DFT results

- LaPdSn (space group Pnma): DFT-r2SCAN interband ε2 at 3 eV 9.7, interband ε2 at 5 eV 9.4